Calculated properties

According to r2SCAN meta-GGA, the Ca-In-Ga compound CaInGa in C2/m has an average QTAIM atomic volume of Ca of 15.3 Å3, an average QTAIM atomic volume of In of 30.1 Å3 and an average QTAIM atomic volume of Ga of 26.9 Å3.
At the r2SCAN meta-GGA level, the La-Ni-Cu-Ga compound LaNi4CuGa2 in R-3m shows an average QTAIM atomic volume of La of 22.6 Å3, an average QTAIM atomic volume of Ni of 14.1 Å3, an average QTAIM atomic volume of Cu of 10.8 Å3 and an average QTAIM atomic volume of Ga of 13.8 Å3.
At the r2SCAN meta-GGA level, the titanium gallium antimonide Ti5GaSb2 in I4/mcm shows an average QTAIM atomic volume of Ti of 12.7 Å3, an average QTAIM atomic volume of Ga of 20.7 Å3 and an average QTAIM atomic volume of Sb of 28.4 Å3.
According to r2SCAN+rVV10, ordered K0.5Na0.5YCl4 in P2/m has an average QTAIM atomic volume of K of 20.0 Å3, an average QTAIM atomic volume of Na of 9.5 Å3, an average QTAIM atomic volume of Y of 14.2 Å3 and an average QTAIM atomic volume of Cl of 35.2 Å3.
At the r2SCAN meta-GGA level, the zirconium palladium arsenide ZrPd7As2 in I4/mmm shows an average QTAIM atomic volume of Zr of 12.6 Å3, an average QTAIM atomic volume of Pd of 17.4 Å3 and an average QTAIM atomic volume of As of 15.1 Å3.
At the r2SCAN meta-GGA level, Sm9Sb5O5 in P4/n shows an average QTAIM atomic volume of Sm of 19.1 Å3, an average QTAIM atomic volume of Sb of 43.6 Å3 and an average QTAIM atomic volume of O of 14.0 Å3.
According to r2SCAN meta-GGA, the Pd-Au-Zn compound PdAu3Zn2 in C2/m has an average QTAIM atomic volume of Pd of 17.3 Å3, an average QTAIM atomic volume of Au of 19.6 Å3 and an average QTAIM atomic volume of Zn of 11.3 Å3.
According to r2SCAN meta-GGA, Sc8C3NSe3 in R-3m has an average QTAIM atomic volume of Sc of 11.4 Å3, an average QTAIM atomic volume of C of 19.9 Å3, an average QTAIM atomic volume of N of 16.3 Å3 and an average QTAIM atomic volume of Se of 27.4 Å3.
According to r2SCAN+rVV10, EuYb2SbBr3 in P4/mmm has an average QTAIM atomic volume of Eu of 20.8 Å3, an average QTAIM atomic volume of Yb of 18.4 Å3, an average QTAIM atomic volume of Sb of 45.9 Å3 and an average QTAIM atomic volume of Br of 39.7 Å3.
According to r2SCAN+rVV10, NbNiTe2 in P21/c has an average QTAIM atomic volume of Ni of 12.6 Å3, an average QTAIM atomic volume of Nb of 14.7 Å3 and an average QTAIM atomic volume of Te of 31.9 Å3.
According to r2SCAN meta-GGA, the barium manganese niobium sulfide Ba2MnNbS6 in R-3m has an average QTAIM atomic volume of Ba of 26.4 Å3, an average QTAIM atomic volume of Mn of 9.6 Å3, an average QTAIM atomic volume of Nb of 11.6 Å3 and an average QTAIM atomic volume of S of 26.3 Å3.
At the r2SCAN meta-GGA level, the Sc-Zr-Fe compound ScZrFe in C2/m shows an average QTAIM atomic volume of Sc of 14.2 Å3, an average QTAIM atomic volume of Zr of 21.9 Å3 and an average QTAIM atomic volume of Fe of 23.2 Å3.
According to r2SCAN meta-GGA, the Y-Ag-Ga compound Y3AgGa12 in P4/mmm has an average QTAIM atomic volume of Y of 15.4 Å3, an average QTAIM atomic volume of Ag of 18.2 Å3 and an average QTAIM atomic volume of Ga of 19.7 Å3.
According to r2SCAN meta-GGA, the yttrium silver sulfide Y6Ag2S in P21/c has an average QTAIM atomic volume of Y of 23.4 Å3, an average QTAIM atomic volume of Ag of 40.7 Å3 and an average QTAIM atomic volume of S of 26.9 Å3.
At the r2SCAN+rVV10 level, C8H12MnN10O2 in Cc shows an average QTAIM atomic volume of Mn of 10.5 Å3, an average QTAIM atomic volume of C of 7.4 Å3, an average QTAIM atomic volume of O of 16.9 Å3, an average QTAIM atomic volume of N of 13.4 Å3 and an average QTAIM atomic volume of H of 6.2 Å3.
At the r2SCAN meta-GGA level, the Zr-Zn-Sn compound Zr6ZnSn in Pm-3 shows an average QTAIM atomic volume of Zr of 19.8 Å3, an average QTAIM atomic volume of Zn of 24.0 Å3 and an average QTAIM atomic volume of Sn of 29.9 Å3.